Computed values

1. rhombohedral ordered Hg₀.₅Cd₀.₅Te [R3m, #160], Mg interstitial: DFT (r2SCAN) voltage for inserting one magnesium atom -0.29 V, partial atomic volume of a single added Mg atom 40.4 Å³, total magnetic moment of the cell with one extra Mg atom relative to the pristine cell 0.00 μB